Q: What does PBEsol give for tetragonal BaGe2Hg4In2 (space group P4/mmm)?
A: The theoretical density is 9.82 g/cm^3 and the electronic density of states at the Fermi level N(EF) is 0.53 per eV per atom.

Task: estimate the r²SCAN+U result for La2CoO4 (space group I4/mmm).
Answer: theoretical density 6.51 g/cm^3

Task: estimate the PBEsol+DMFT at 600 K, paramagnetic result for VCl4 (space group P2/c) (double counting: following, kelvin: 600).
Answer: PM-phase electronic gap within DMFT 0.0 eV, largest long-time local moment (z component, paramagnetic DMFT) 1.1 μ_B and largest DMFT instantaneous on-site magnetic moment (z component) 1.72 μ_B

Task: estimate the PBEsol result for rock-salt hafnium monocarbide (+2% biaxial (001) strain at constant perpendicular cell length).
Answer: resistivity ρ at 300 K 15.7 micro-ohm cm
Measurements on unstrained HfC (rock salt, Fm-3m) find a resistivity of 45 μΩ cm.